Calculated properties

| Crystal | Theory | Interface energy [J/m²] |
|---|---|---|
| Y3Si5 on Si(110), with segregated Sc | DFT-r2SCAN | 0.34 |
| N-terminated diamond (111)/Hf interface | DFT-r2SCAN | 0.80 |
| GaN (10-10)/TiAl3 interface | DFT-r2SCAN | 0.40 |
| IrGe on 3C-SiC(001) | DFT-r2SCAN | 0.88 |
| AuSb2 on 4H-SiC(000-1) | DFT-r2SCAN | 1.66 |
| HfOs on AlGaN2(000-1) | DFT-r2SCAN | 1.52 |
| O-terminated diamond (111)/TiSi interface | DFT-r2SCAN | -5.65 |
| SiGe (110)/VNi3 interface | DFT-r2SCAN | 0.17 |
| ZnO (0001)/HfC interface | DFT-r2SCAN | -4.11 |
| Ge (110)/Zr2Cu interface | DFT-r2SCAN | -1.64 |
| 6H-SiC (000-1)/ScP interface | DFT-r2SCAN | 1.92 |
| ZnTe (110)/Ru2Si interface | DFT-r2SCAN | 1.42 |
| Cd2SeTe (110)/Cr interface | DFT-r2SCAN | 1.56 |
| Si (111)/Ta5Si3 interface, with segregated La | DFT-r2SCAN | 1.00 |
| GaN (000-1)/K interface | DFT-r2SCAN | 2.21 |
| ZnO (10-10)/YSi interface | DFT-r2SCAN | -1.33 |
| AlGaN2 (0001)/Mg interface | DFT-r2SCAN | -0.06 |
| CdSe (0001)/ZrGe2 interface | DFT-r2SCAN | -0.68 |
| Pt2Ga3 on α-Ga2O3(0001) | DFT-r2SCAN | 1.14 |
| Ge (110)/Pd2Ge interface | DFT-r2SCAN | 0.91 |
| Zr5Ge3 on Si(110) | DFT-r2SCAN | 0.364 |
| InAlP2 (001)/YPd3 interface | DFT-r2SCAN | 0.15 |
| ZnO (10-10)/YAg interface | DFT-r2SCAN | -4.64 |
| diamond (110)/Hf2Cu interface | DFT-r2SCAN | 2.87 |